Simulation summary

formula; space group; case; method; remark; result
SrPd2Sn2; I4/mmm; -; r2SCAN; -; "absorption of a small sphere in water (400 to 700 nm) 30 μm²/μm³; absorption of a small sphere in water (700 to 1350 nm) 7.4 μm²/μm³"
Si2TeS; P1; temperature: 900, bands: hse06, carriers: holes, doping: 19; perturbation theory (r2SCAN); -; electronic permittivity, as AMSET was given it 8.4
La2MnTiS6; P21/c; -; r2SCAN; without LO-TO splitting; highest zone-center phonon frequency 347 cm-1
Ti8InSb2; C2/m; -; r2SCAN; -; "electrons per atom (filled shells, Ti 3d) 3.0; band centre from the Fermi level (filled shells, Ti 3d) -1.32 eV; electrons per atom (filled shells, In 5s) 1.2; band centre from the Fermi level (filled shells, In 5s) -6.35 eV; electrons per atom (filled shells, In 5p) 2.8; band centre from the Fermi level (filled shells, In 5p) -2.44 eV"
Ra2MgBr6; P21/c; -; r2SCAN+rVV10; -; "mean Bader charge (Ra) 1.61 e; mean Bader charge (Mg) 1.71 e; mean Bader charge (Br) -0.82 e"
zircon-type HfSiO4; I41/amd; P(i) diffusion, q=+5; r2SCAN; "r2SCAN's barrier changed by -0.31 eV from the smaller supercell to the larger, so it may not be converged in the cell's size; In r2SCAN a form with the displaced host atom further from the guest, or the host further rearranged, lies up to 0.6 eV below the lowest compact form"; "migration barrier (along [0 0 1]) 1.45 eV; upper bound on the migration barrier (in all three dimensions) 1.60 eV"
CoNiSi2; Pmc21; -; r2SCAN-L; -; formation energy -0.43 eV/atom
Mg2AgAu2; P4/mbm; -; r2SCAN; -; "field gradient Vzz (Mg) 1.44 ×10²¹ V/m²; field gradient's asymmetry (Mg) 0.24; quadrupole coupling size (Mg) 6.92 MHz; highest NQR line (Mg) 2.05 MHz; field gradient Vzz (Ag) 8.04 ×10²¹ V/m²; field gradient's asymmetry (Ag) 0.00"